DFT results

[HSE06] RbTmS2 (rubidium thulium sulfide) (space group R-3m), (10-11) surface plane, terminated by half a layer of Rb over S, from the bulk band edges (remark: 4f levels left out): surface electron affinity = 1.53 eV
[r²SCAN] Sr2Cu2S3 (strontium copper sulfide) (space group C2/m), (310) surface plane, terminated by Cu over Sr, from the bulk band edges: surface electron affinity = 2.77 eV
[HSE06] NbVO5 (space group Pnma), (101) surface, ending in O over 2 O and V, from the bulk band edges: surface electron affinity = 6.91 eV
[HSE06] orthorhombic strontium bismuth niobate, (110) surface plane, terminated by O over O, Bi and NbO, from the bulk band edges: surface electron affinity = 3.72 eV
[HSE06] Cl7Nb3Se5 (space group P21/m), (10-1) surface plane, terminated by 3 Se over Cl, from the bulk band edges: surface electron affinity = 3.99 eV
[HSE06] Sr2CoN2 (strontium cobalt nitride) (space group I4/mmm), (101) surface plane, terminated by Sr over N, from the bulk band edges: surface electron affinity = 0.41 eV
[HSE06] forsterite (Mg2SiO4) (space group Pnma), (110) surface, ending in 2 O over SiO, from the bulk band edges: surface electron affinity = 2.47 eV
[r²SCAN] Ba4In6O13 (space group Iba2), (100) surface, ending in half a plane of O over O, from the bulk band edges: surface electron affinity = 4.55 eV
[r²SCAN] LaP6Si2 (space group Cmc21), (130) surface plane, terminated by P over P and 3 P, from the bulk band edges: surface electron affinity = 3.95 eV
[PBEsol] BiClO2Sr (space group P21/m), (010) surface plane, 4.2 Å thick film: surface electron affinity = 2.64 eV
[HSE06] enargite-type copper selenophosphate, (100) surface plane, terminated by Cu2Se2 over CuPSe2, from the bulk band edges: surface electron affinity = 4.92 eV
[r²SCAN] ThP2O7 (space group Pa-3), (210) surface, ending in half a plane of ThO over O, from the bulk band edges: surface electron affinity = 1.71 eV